We ran PBE+U on CdMnO2 (C2/m) (remark: doubtful) and found that its unit-cell volume is 98.84 Å³, its number of atoms in the cell is 8 and its volume per atom is 12.36 Å³.
When Cd2HgSe3 (Cm, no. 8) is calculated with DFT (PBEsol), the unit-cell volume is 340.4 Å³, the number of formula units Z is 2 and the volume per atom is 28.36 Å³.
We ran r2SCAN meta-GGA on Li12Ba6Fe6InAl5As16P2 (Pmm2, no. 25) and found that its unit-cell volume (48 atoms) is 984.0 Å³ and its volume per atom is 20.50 Å³.
We ran DFT (PBE) on CoNiB (Ima2, no. 46) and found that its unit-cell volume is 104.2 Å³ and its number of atoms in the cell is 12.
When Ru3CuAl6 (P3m1, no. 156) is calculated with MACE-MPA-0 (machine-learned potential), the unit-cell volume is 156.0 Å³, the number of formula units Z is 1 and the volume per atom is 15.60 Å³.
We ran PET-OMat-S (machine-learned potential) on NiAs-type AlP (P63/mmc) and found that its unit-cell volume is 64.67 Å³ and its number of atoms in the cell is 4.
We ran PET-MAD-S 1.6 (machine-learned potential) on Ca4Ag16Bi3Sb (P-43m, no. 215) and found that its unit-cell volume (Z = 1) is 509.5 Å³ and its volume per atom is 21.23 Å³.
When Rb4Dy3BiO8 (P63/mmc) is calculated with HSE06 hybrid DFT, the unit-cell volume is 556.5 Å³ and the number of formula units Z is 2.
When Sc3As2Se (Immm, no. 71) is calculated with r2SCAN+rVV10, the unit-cell volume is 243.0 Å³, the number of formula units Z is 2 and the volume per atom is 20.25 Å³.
When Cs3RbLi4Si2O8 (P1) is calculated with r2SCAN meta-GGA, the unit-cell volume is 276.9 Å³ and the number of formula units Z is 1.
We ran r2SCAN meta-GGA on Y6InSe3S2 (C2/m) and found that its unit-cell volume (Z = 2) is 577.4 Å³.
We ran r2SCAN meta-GGA on Ag4Zn3 (P6/mmm, no. 191) and found that its unit-cell volume is 112.6 Å³ and its number of formula units Z is 1.
We ran r2SCAN meta-GGA on Pt3Ge4 (R-3m, no. 166) and found that its unit-cell volume (hexagonal axes, Z = 3) is 370.6 Å³ and its volume per atom is 17.65 Å³.
We ran rev-vdW-DF2 on germanium carbide (P63/mmc, no. 194) and found that its unit-cell volume is 64.74 Å³, its number of formula units Z is 2 and its volume per atom is 16.19 Å³.
We ran PET-OMAD-S (machine-learned potential) on Cu2CdSnS2Se2 (C2) and found that its unit-cell volume (16 atoms) is 356.1 Å³.
We ran LAK on K2Ca2AsBi (P4mm, no. 99) and found that its unit-cell volume (6 atoms) is 224.8 Å³ and its volume per atom is 37.47 Å³.